DFT results

## Ti2Ni2Pd (No. 127)
r2SCAN results
worst-axis ρ0λ: 25.2 ×10⁻¹⁶ Ω m²

## Li2PdGa (No. 216)
r2SCAN results
one-dimensional rms displacement of Li atoms at 0 K: 0.088 angstrom
one-dimensional rms displacement of Pd atoms at 0 K: 0.042 angstrom
one-dimensional rms displacement of Ga atoms at 0 K: 0.046 angstrom

## hexagonal ZrP (P63/mmc), Zr 3d5/2 core level
HSE06 results
core-electron binding energy (CEBE) measured from the Fermi level: 178.75 eV

## ScIr2Ga (No. 225), (110)-plane biaxial strain: +2%
HSE06 results
lowest optical phonon frequency at Γ (imaginary shown as negative): 149.8 cm⁻¹

## HgZn2S2Se(11-20) slab (No. 156), 7.9 Å thick
r2SCAN results
surface EA: 4.21 eV

## BaSrPdO3 (No. 44)
r2SCAN results
band-gap shift per unit pressure: 6.1 meV/GPa
theoretical derivative of the band gap with respect to ln V: -0.60 eV
theoretical derivative of the smallest direct gap with respect to ln V: -1.83 eV
K: 99.2 GPa

## RbTlPuSe3 (P21/m)
r2SCAN+rVV10 results
exfoliation energy normalised by in-plane area: 25.2 meV/Å^2
per-atom exfoliation energy: 77 meV/atom
monolayer ionization energy: 5.13 eV

## ScRhO3 (No. 161)
G0W0 from r2SCAN, with spin-orbit coupling where it matters, at 300 K results
hole DOS effective mass (G0W0): 11.94 m₀

## Cs3Tb2DyS6 (No. 12), substitutional fluorine impurity at the sulfur site (F_S), Wyckoff position 4i (0.23, 0, 0.68), at the chemical potential limit that most favours the defect
r2SCAN+rVV10 with HSE06 band edges results
formation energy in the +1 charge state with the Fermi level at the valence band maximum: -1.95 eV
formation energy in the 0 charge state with the Fermi level at the valence band maximum: 1.00 eV

## VMo2Se2S4 (No. 156)
r2SCAN+rVV10 results
electron DOS effective mass: 3.1 m₀
NC (300 K): 1.4e+20 cm^-3
energy of the next same-spin conduction band above the lowest conduction band: 1.15 eV
spin splitting between the conduction band edges: 0.47 eV
effective mass (holes): 1.1 m₀
m*_DOS,h: 0.75 m₀

## LiGa2 (No. 194)
r2SCAN results
density: 4.76 g/cm3
energy above the convex hull of competing phases: 12 meV/atom
N(EF): 0.32 per eV per atom

## TaMn3Ni12 (No. 123)
r2SCAN results
rigidity modulus: 100 GPa
E-modulus: 255 GPa

## Cs2TlInCl4 (P2/m)
HSE06 results
theoretical electronic band gap: 3.58 eV

## CsTiI3 (No. 15)
r2SCAN+U+rVV10 results
ΔHf: -1.37 eV/atom

## CaMg2(SO4)3 (No. 176)
r2SCAN results
distance to the convex hull: 6 meV/atom
energy of cohesion: 4.90 eV/atom
density: 2.83 g/cm3

## Na9GdSi4S12 (No. 5)
r2SCAN results
magnetic moment at the Gd site: 6.98 μ_B